First-principles data

Compound; Space group; Theory; Refractive index at 589 nm (along a); Refractive index at 589 nm (along b); Refractive index at 589 nm (along c)
Zn2(TeO3)Br2; Pccn, no. 56; r²SCAN+rVV10 shifted to the HSE06 gap; 2.00; 2.03; 1.99